DFT results

When Ba₂PdAg (space group Fm3̄m) is calculated with r²SCAN, the volume is 31 Å3/atom. When C10H6Br2 (space group Pnma) is calculated with r2SCAN+rVV10 shifted to the HSE06 gap, the theoretical energy difference ΔE (absorption onset minus band gap) is 0.21 eV, the optical absorption edge at 10 μm⁻¹ (direct transitions only) is 3.12 eV, the direct absorption coefficient at 589 nm is 0.089 per μm and the ideal PCE at 0.5 μm absorber thickness (direct transitions only) is 14.6 %. We ran r2SCAN+rVV10 on amorphous Al55Si45 oxynitride with 42% N (remark: a learned potential made the glass) and found that its mass density is 2.98 g/cm³. We ran r²SCAN on CaPd₉Sn₂ (space group P4/mmm) (remark: metallic, and in good metals electrons carry most of the heat) and found that its Pugh's ratio B/G is 3.16, its longitudinal sound velocity v_L is 4.38 km/s, its v_t is 2.07 km/s, its v_m is 2.33 km/s, its Debye temperature T_D is 273 K and its lower limit of lattice thermal conductivity is 0.73 W/mK.